DFT (r2SCAN) predicts that Zn₂MgBaF₈ (P1̄) has an energy above hull of 97 meV/atom, a cohesive energy of 4.37 eV/atom and a density of 4.36 g/cm³. DFT (r2SCAN) predicts that HfTi2N (Cmmm) has a mean linear thermal expansion (100 K) of 2.9 ppm/K, a mean linear thermal expansion (200 K) of 5.0 ppm/K, a mean linear thermal expansion (300 K) of 5.9 ppm/K, a mean linear thermal expansion (400 K) of 6.4 ppm/K, a mean linear thermal expansion (500 K) of 6.6 ppm/K and a mean linear thermal expansion (700 K) of 6.8 ppm/K. HISS predicts that Sn₃IrCe (I4mm) (on the lattice of CeIrGe3) has a magnetic moment of 0.20 μB per atom. r2SCAN+rVV10 gives AlGaAs₂(100) (P4̄m2) [zincblende (110)] on a GeTe(100) (Fm3̄m) substrate a work of separation of 0.581 J/m², a shortest distance across of 2.54 Å and an interface dipole of 0.299 eV. r2SCAN + spin-orbit coupling predicts that holes in ScLaGeO₅ (C2/c) has a Seebeck coefficient at 600 K (doping 1e+18 per cm³) of 797 μV/K, a Seebeck coefficient at 600 K (doping 1e+19 per cm³) of 599 μV/K, a Seebeck coefficient at 600 K (doping 1e+20 per cm³) of 403 μV/K and a Seebeck coefficient at 600 K (doping 1e+21 per cm³) of 221 μV/K. DFT (r2SCAN) gives Al₉Co₂Eu (P6/mmm) a site moments (Eu) of 6.92 μB. DFT (r2SCAN) gives Al₃PdIr₂Sc₃ (P6̄2m) a mean Bader charge (Sc) of 1.61 e, a mean Bader charge (Ir) of -3.07 e, a mean Bader charge (Pd) of -3.21 e and a mean Bader charge (Al) of 1.50 e. hybrid DFT (HSE06) predicts that the (100) elpasolite BiNaCs₂F₆ surface (Fm3̄m) (outermost layer Cs₂F₂, subsurface NaBiF₄, from the bulk band edges) has a surface electron affinity of -0.27 eV. HSE06+D3(BJ) predicts that CTe2 (Pa-3) (at 6 GPa) has a calculated smallest direct gap of 0.650 eV. hybrid DFT (HSE06) gives the (112̄0) Cu₂Co surface (P6̄m2) (6.2 Å film) a density of states within about 0.2 eV of the Fermi level of 0.284 states/eV per atom, a spin polarisation near the Fermi level of -25.80 % and a largest spin moment on one atom of 2.081 μB. DFT (r2SCAN) predicts that Mo₂CaO₇ (P2₁) has a shear modulus of 13.0 GPa, a Young's modulus of 32.9 GPa, a Poisson ratio of 0.26, a density of 3.08 g/cm³, a hydrostatic bulk modulus of 22.0 GPa and a universal anisotropy index of 2.9. DFT (r2SCAN) predicts that Y₈PSe₃S₄ (R3̄m) has a field gradient Vzz (P) of -0.02 ×10²¹ V/m², a field gradient Vzz (Se) of 1.52 ×10²¹ V/m² and a field gradient's asymmetry (Se) of 0.26. r2SCAN+rVV10 gives Ca5Sn3S11 (P-1) an energy above hull of 89 meV/atom, a cohesive energy of 4.38 eV/atom, a density of 3.14 g/cm³ and a formation energy with spin-orbit coupling of -1.464 eV/atom. DFT (r2SCAN) predicts that FeMn₃Ta₂ (P6₃/mmc) has a resistivity times mean free path along worst axis of 26.1 ×10⁻¹⁶ Ω m². r2SCAN+U+rVV10 predicts that MoCoSeO₆ (P2₁2₁2) has an exfoliation energy of 31.7 meV/Å², an exfoliation energy of 44 meV/atom, a layer ionisation energy of 8.14 eV and a layer electron affinity of 5.02 eV. DFT (r2SCAN) predicts that La4GeSe3 (I4/mmm) has a formation energy of -2.02 eV per atom. r2SCAN + spin-orbit coupling predicts that electrons in PbRbPS₄ (P2₁2₁2₁) has a Seebeck coefficient at 300 K (doping 1e+18 per cm³) of -561 μV/K, a Seebeck coefficient at 300 K (doping 1e+19 per cm³) of -363 μV/K, a Seebeck coefficient at 300 K (doping 1e+20 per cm³) of -168 μV/K and a Seebeck coefficient at 300 K (doping 1e+21 per cm³) of -49 μV/K. DFT (r2SCAN) predicts that Pt substituting for Pd in MnP-type PdSi (Pnma) (1 in 16) has a density of states within about 0.4 eV of the Fermi level of 0.262 states/eV per atom. r2SCAN+rVV10 with HSE06 band edges predicts that interstitial H in GeSb2Te4 (R3m) (remark: further charges may be stable) has a transition level above valence band (+1/-1) of 0.33 eV and a transition level below conduction band (+1/-1) of 0.07 eV. DFT (r2SCAN) gives Ag₈Ca₃ (C2/m) a daylight through a 10 nm film of 42 %, a width of hyperbolic range of 0.00 eV and a mean interband ε2 from 800 to 2500 nm of 35. r2SCAN with HSE06 band edges gives Sr vacancy in Sr2YTaO6 (P21/c) a unpaired electrons (charge +4) of 0.00, a unpaired electrons (charge +1) of 1, a unpaired electrons (charge 0) of 0.00, a unpaired electrons (charge -1) of 1 and a unpaired electrons (charge -2) of 0.00. hybrid DFT (HSE06) gives Sn₄Au₃ (C2/m) a density of states within about 0.2 eV of the Fermi level of 0.368 states/eV per atom, a shear modulus (Hill average) of 18.42 GPa, a Young's modulus (Hill average) of 51.21 GPa, a Poisson's ratio (Hill average) of 0.390, a longitudinal speed of sound in a polycrystal of 3.111 km/s and a transverse speed of sound in a polycrystal of 1.323 km/s. r2SCAN+rVV10 gives C₆H₅NO₄S (P2₁/c) an electrons per atom (filled shells, C 2p) of 2.6, a band centre from the valence band top (filled shells, C 2p) of -4.73 eV, an electrons per atom (filled shells, H 1s) of 0.6, a band centre from the valence band top (filled shells, H 1s) of -5.86 eV, an electrons per atom (filled shells, O 2p) of 4.5 and a band centre from the valence band top (filled shells, O 2p) of -3.67 eV. DFT (r2SCAN) gives Nb3Mn7FeIn (P3m1) a mean Bader charge (Nb) of 0.72 e, a mean Bader charge (Mn) of -0.21 e, a mean Bader charge (Fe) of -0.61 e and a mean Bader charge (In) of -0.12 e.